Computed values

formula & space group & method & abs. cross section per particle volume (small sphere in water, 400–700 nm) [μm²/μm³] & abs. cross section per particle volume (small sphere in water, 700–1350 nm) [μm²/μm³] \\
\hline
tetragonal Zn₂Rh₅GeB₂ & No. 127 & r2SCAN & 15 & 5.3 \\
rhombohedral Pd₃SbO₈ & No. 166 & r2SCAN & 6.7 & 4.1 \\
tetragonal Cu₃Si & No. 139 & r2SCAN & 23 & 2.5 \\
tetragonal CrKCl₂F & No. 123 & r2SCAN+U & 5.4 & 0.78 \\
monoclinic AgPt₅Mg₆ & No. 10 & r2SCAN & 19 & 4.2 \\
orthorhombic Zn₂PtLa₅ & No. 55 & r2SCAN & 22 & 4.3 \\
tetragonal Ga₄RuNi₃La₂ & No. 115 & r2SCAN & 19 & 4.8 \\
In3Ga4Ge2 & P-62m & r2SCAN & 4.3 & 1.5 \\